Calculated properties

Within r2SCAN+rVV10, CoC6O2N6H8 (C2/m) is found to have a magnetic moment of 3.00 μB/formula unit. GdSe2S (Cmcm) was studied in r2SCAN+rVV10, where its magnetic moment equals 0.00 μB/formula unit. BaInIrO$_{6}$ (P312, No. 149) was studied in r²SCAN, where its magnetic moment equals 0.00 μB/formula unit. TiMoReS6 (P3m1) was studied in r2SCAN+rVV10 (remark: another spin order may be lower), where its magnetic moment equals 0.58 μB/formula unit. Within r2SCAN+rVV10, Fe$_{7}$Co$_{2}$ (P$\bar{3}$m1, No. 164) is found to have a magnetic moment of 21.99 μB/formula unit. HoNiO$_{3}$ (Pnma, No. 62) was studied in GGA-PBE (remark: 4f moments left out), where its magnetic moment equals 1.0 μB/formula unit. LuCr$_{3}$Fe$_{4}$O$_{12}$ (C2/m, No. 12) was studied in r²SCAN (remark: another spin order may be lower), where its magnetic moment equals 2.98 μB/formula unit. Within r²SCAN, Ca$_{2}$PbMoO$_{6}$ (Pc, No. 7) is found to have a magnetic moment of 0.00 μB/formula unit. Within r²SCAN, NbWFe4 (P-3m1) is found to have a magnetic moment of 9.68 μB/formula unit. Within r²SCAN, FeCo$_{4}$Ga (C2/m, No. 12) is found to have a magnetic moment of 9.86 μB/formula unit. Within HSE06+D3, ZrSe$_{15}$O$_{32}$ (Cm, No. 8) is found to have a magnetic moment of 0.00 μB/formula unit. KCu$_{3}$S$_{2}$ (P$\bar{3}$m1, No. 164) was studied in r²SCAN, where its magnetic moment equals 0.00 μB/formula unit. Within HSEsol, Sm$_{2}$S$_{3}$ (Pnma, No. 62) (remark: other calculations of this phase find no net moment) is found to have a magnetic moment of 10.0 μB/formula unit. Within GGA-PBEsol, perovskite KNiF$_{3}$ (Pm$\bar{3}$m, No. 221) is found to have a magnetic moment of 0.00 μB/formula unit. Within r²SCAN, Cs2Ag2PtTe3 (P21/m) is found to have a magnetic moment of 0.00 μB/formula unit. Within r2SCAN+rVV10, LaCu$_{3}$Ge (Cmcm, No. 63) is found to have a magnetic moment of 0.00 μB/formula unit. Within DFT-LDA, HfRu$_{2}$Cd (P4/mmm, No. 123) is found to have a magnetic moment of 0.00 μB/formula unit. LiCd$_{2}$InTe$_{4}$ (I$\bar{4}$2m, No. 121) was studied in HSE, where its magnetic moment equals 0.00 μB/formula unit. Within r2SCAN+rVV10, Fe$_{5}$Nb$_{2}$O$_{12}$ (R3, No. 146) is found to have a magnetic moment of 4.02 μB/formula unit. Within r²SCAN, La$_{5}$Pt$_{2}$Sn (I4/mcm, No. 140) is found to have a magnetic moment of 0.50 μB/formula unit. Within r²SCAN, PdHg2 (P4/mmm) is found to have a magnetic moment of 0.00 μB/formula unit. Within r²SCAN, Mn$_{2}$Au$_{8}$Zn (C2/m, No. 12) is found to have a magnetic moment of 0.00 μB/formula unit. Within HSE, TmIn(BO$_{3}$)$_{2}$ (R$\bar{3}$, No. 148) (remark: 4f moments left out) is found to have a magnetic moment of 0.00 μB/formula unit. Within r2SCAN+rVV10, RbTaV$_{2}$O$_{8}$ (P2/c, No. 13) is found to have a magnetic moment of 0.00 μB/formula unit.